At the MACE-MPA-0 (machine-learned potential) level, TmBi₂O₄Br (P4/mmm) shows a volume of the unit cell of 140.3 Å³ and a number of formula units Z of 1.
At the DFT-r2SCAN level, Nb₃AsP₂ (C2) shows a unit cell volume of 395.1 Å³ and a number of formula units Z of 4.